We ran DFT (PBEsol) on an Al-for-Mg substitution (Al_Mg) (site 6 of 6) in Mg4YCu (Cmmm, #65) (site fraction 1/32) and found that its substitution energy is -0.11 eV.
When an Y-for-Au substitution (Y_Au) in L10 AuCu (P4/mmm, #123) (site fraction 1/16) is calculated with SevenNet-0 (machine-learned potential), the substitution energy is -1.08 eV.
When a Bi-for-W substitution (Bi_W) in ZnWN2 (P6_3mc, #186) (site fraction 1/8) is calculated with PET-OMat-S (machine-learned potential), the substitution energy is 8.19 eV.
We ran hybrid DFT (HSE06) on Ta substituting for Sn in MnSn2 (I4/mcm) (1 in 16) (remark: doubtful) and found that its substitution energy is 0.95 eV.